## hexagonal Ca6Cu6AsP3Sb2 [P-6]
r2SCAN results
conventional cell volume (18 atoms): 344.0 Å³
volume per atom: 19.11 Å³

## orthorhombic CeRhAs [Pnma]
r2SCAN, at 300 K with vibrations results
conventional cell volume: 246.8 Å³
number of atoms in the cell: 12
volume per atom: 20.57 Å³

## tetragonal Pt9AuGa2 [P4/mmm]
r2SCAN results
conventional cell volume (Z = 1): 182.8 Å³

## orthorhombic niobium(IV) oxide [Immm]
r2SCAN results
conventional cell volume: 478.4 Å³
number of formula units Z: 12

## orthorhombic TiIrGe [Pnma]
HSE06 results
conventional cell volume (12 atoms): 180.8 Å³

## Ti3Te [Pm-3n]
HSE06 results
conventional cell volume: 137.5 Å³
number of atoms in the cell: 8
volume per atom: 17.19 Å³

## orthorhombic KCu2VSe4 [Ama2]
PBE results
conventional cell volume (Z = 4): 823.0 Å³

## orthorhombic WCoNi6 [Fmmm]
HSE06 results
remark: doubtful
conventional cell volume: 365.7 Å³
number of atoms in the cell: 32